First-principles data

Calculations on wurtzite cadmium sulfide with PBE+D3(BJ) yield a volume of the conventional unit cell of 102.4 Å³, a number of formula units Z of 2 and a volume per atom of 25.60 Å³. With SevenNet-l3i5 (machine-learned potential), we obtain for Hf3Ru2Ni (P4/mmm) a volume of the conventional unit cell (Z = 1) of 101.7 Å³. With r2SCAN+rVV10, we obtain for Cs2RbSb2Br9 (P-3m1) a volume of the conventional unit cell of 508.2 Å³ and a number of atoms in the cell of 14. Calculations on GaAlP2 (P-4m2) with PET-OMat-S (machine-learned potential) yield a volume of the conventional unit cell (8 atoms) of 167.0 Å³. With DFT-r2SCAN, we obtain for Ca3BeGe6 (Pm) a volume of the conventional unit cell (10 atoms) of 225.5 Å³. Calculations on NiRhF8 (P-1) with r2SCAN+U yield a volume of the conventional unit cell (10 atoms) of 122.3 Å³. With AM05, we obtain for Zr2N2Se (P-3m1) a volume of the conventional unit cell of 74.96 Å³ and a number of formula units Z of 1. Calculations on AuAlTe (C2/m) with r2SCAN+rVV10 yield a volume of the conventional unit cell of 291.8 Å³ and a number of formula units Z of 4. Calculations on Ni2Cu2Al3 (I4mm) with PET-OMat-S (machine-learned potential) yield a volume of the conventional unit cell of 173.0 Å³ and a number of formula units Z of 2. With DFT-HSE06, we obtain for Ba2UCdO6 (Fm-3m) a volume of the conventional unit cell (Z = 4) of 644.0 Å³ and a volume per atom of 16.10 Å³. With rigid-ion Morse (force field), we obtain for octalithium stannate (Li8SnO6) (R-3) a volume of the conventional unit cell (hexagonal axes) of 401.5 Å³ and a number of formula units Z of 3. Calculations on LaYAgCu (F-43m) with DFT-r2SCAN yield a volume of the conventional unit cell (16 atoms) of 389.4 Å³.